First-principles data

## hexagonal lanthanum oxysulphide (P-3m1), at 8 gigapascals
GGA-PBEsol results
change in volume: -6.228 %

## rutile iridium(IV) oxide, at 6 gigapascals
GGA-PBEsol results
change in volume: -1.941 %